Simulation summary

At the r2SCAN level, NbAg$_4$Zn$_5$ in P4/mmm shows a permittivity at 633 nm (ε1) of -7.0 and a permittivity at 633 nm (ε2) of 16. According to r2SCAN+U and HSE06, Sr$_8$V$_6$O$_{19}$ in C2 has a highest polar longitudinal frequency of 879 cm-1. At the r2SCAN level, PdPt$_6$Cu in P4/mmm shows a plasma frequency of 5.71 eV, a rms Fermi velocity of 4.30 ×10⁵ m/s, a resistivity times mean free path of 7.35 ×10⁻¹⁶ Ω m², a lowest plasma frequency of 5.29 eV, a highest plasma frequency of 5.92 eV and a resistivity times mean free path along best axis of 6.97 ×10⁻¹⁶ Ω m². According to r2SCAN, Mg$_2$MoO$_4$ in P4$_1$22 has a mean spins with what they induce (Mo) of 1.74 μB. According to r2SCAN+rVV10, monolayer MoSSe (Se side down) on Tl(10-10) has a unrelaxed work of separation of 0.418 J/m², a spacing of 3.07 Å, a work function of the contact of 3.65 eV and a change of vacuum level on adding the sheet of 1.21 eV. According to PBEsol+DMFT at 600 K with a fixed double counting, paramagnetic, Dy$_6$CoTe$_2$ in Amm2 (remark: 4f levels left out; 4f moments left out) has a paramagnet's gap by DMFT of 0.0 eV, a mass enhancement by DMFT of 1.04, an electronic heat capacity coefficient γ by DMFT, per formula unit of 24.3 mJ/(mol K²), a largest instantaneous local moment along one axis by DMFT of 1.46 μB and a paramagnet's largest lasting local moment along one axis by DMFT of 0.15 μB. According to r2SCAN, Cu3ZnGa in Cmcm has a width of hyperbolic range of 0.00 eV and a mean interband ε2 from 800 to 2500 nm of 23. At the r2SCAN level, AgCu$_2$PSe$_4$(101) surface in I$\bar{4}$2m (half a plane of Ag termination above Se) shows an outer atoms move out from slab middle (Ag) of -1.06 Å. At the r2SCAN+rVV10 level, Pb$_7$SnTe$_8$ in Fm$\bar{3}$m shows a bulk modulus of 45 GPa. At the HSE06 level, KAuH$_2$ in Pnma shows a computed band gap of 3.04 eV. According to HISS, Sc$_5$MnPd$_4$ in P4/mmm has a net moment of 0.39 μB/atom. At the r2SCAN level, Ni2GaSeS2 in P1 (at 300 K) shows a frequency below which heat is carried in 100 nm grains (50%) of 59 cm-1 and a frequency below which heat is carried in 100 nm grains (90%) of 132 cm-1. According to PBEsol, Ba$_2$AlVO$_6$ in Fm$\bar{3}$m has a shear modulus (Hill average) of 110.1 GPa, a Young's modulus (Hill average) of 273.6 GPa, an elastic constant C11 of 274.9 GPa, an elastic constant C12 of 127.8 GPa and an elastic constant C44 of 144.3 GPa. At the r2SCAN+U level, Sr$_2$Fe(PO$_4$)$_3$ in C2/c shows an energy above hull of 133 meV/atom and a density of 3.71 g/cm³. At the r2SCAN level, Nb$_2$Si$_2$O$_8$(SO$_4$) in Cc shows a field gradient Vzz (S) of -1.79 ×10²¹ V/m², a field gradient's asymmetry (S) of 0.63, a quadrupole coupling size (S) of 3.01 MHz and a highest NQR line (S) of 1.60 MHz. At the r2SCAN with spin–orbit coupling level, Mg4NiPt5 in P4/mmm shows a spin magnetisation of 0.11 T. According to r2SCAN, YCuAu in Cmcm has an elastic constant (C44) of 30.5 GPa, an elastic constant (C55) of 54.5 GPa and an elastic constant (C66) of 20.7 GPa. At the PBEsol level, Hf$_3$ZrO$_8$ in I$\bar{4}$2m shows a bulk modulus of 202 GPa. At the r2SCAN+rVV10 level, SrGa$_2$I$_4$ in C2/m shows an electron density of states mass of 0.45 m_e, an effective density of conduction states at 300 K of 7.6e+18 per cm³, a distance to the next conduction band of 0.43 eV, a hole mass of 1.1 m_e, a hole density of states mass of 1.5 m_e and an effective density of valence states at 300 K of 4.6e+19 per cm³. According to PBEsol, AgTl4AlSe8 in P-42m has a shear modulus (Hill average) of 12.46 GPa, a Young's modulus (Hill average) of 32.33 GPa, an elastic constant C11 of 39.22 GPa, an elastic constant C12 of 22.54 GPa, an elastic constant C13 of 21.15 GPa and an elastic constant C33 of 32.94 GPa. At the PBEsol with spin–orbit coupling level, Zr2Ir in I4/mcm shows a highest phonon energy of 29 meV. At the r2SCAN+SOC level, a Sb-on-As substitution in La$_5$In$_2$As in I4/mcm (1/4 substitution) shows a density of states within about 0.4 eV of the Fermi level of 0.915 states/eV per atom. At the r2SCAN+U level, tetragonal VGaMgO4 in P4122, #91 (temperature: 600 K) shows a frequency below which heat is carried in 100 nm grains (50%) of 111 cm-1 and a frequency below which heat is carried in 100 nm grains (90%) of 252 cm-1. According to r2SCAN, KBPO$_4$F in Cc (for T = 300 K) has a median free path (heat carriers) of 3.7 nm, a median speed (heat carriers) of 2.7 km/s and a median lifetime (heat carriers) of 1.6 ps. According to r2SCAN+rVV10, Cs$_4$Ga$_2$S$_5$ in P$\bar{1}$ has an energy of formation of -1.33 eV/atom. According to r2SCAN, Y$_2$RhGa$_3$ in P6$_3$/mmc has an interband ε2 (3 eV) of 16 and an interband ε2 (5 eV) of 8.6. According to r2SCAN, SrRuAgP in P4/nmm has a permittivity at 633 nm (ε1) of -2.8 and a permittivity at 633 nm (ε2) of 13. According to HSE06, ZrTi$_4$Co in P4/mmm has a computed band gap of 0.00 eV. According to r2SCAN, Zn$_2$InGa$_3$ in C2/m has a permittivity at 633 nm (ε1) of -29 and a permittivity at 633 nm (ε2) of 38. At the r2SCAN level, PdVS$_2$ in R3m shows a plasma frequency of 2.53 eV, a rms Fermi velocity of 2.72 ×10⁵ m/s, a resistivity times mean free path of 22.2 ×10⁻¹⁶ Ω m², a lowest plasma frequency of 2.49 eV, a highest plasma frequency of 2.60 eV and a resistivity times mean free path along best axis of 21.4 ×10⁻¹⁶ Ω m². According to r2SCAN, LaNiPdAs$_2$ in P4/nmm has a permittivity at 633 nm (ε1) of 2.0 and a permittivity at 633 nm (ε2) of 14. According to r2SCAN+rVV10, C$_{13}$H$_8$N$_4$S$_4$ in C2/c has an energy of formation of 0.19 eV/atom.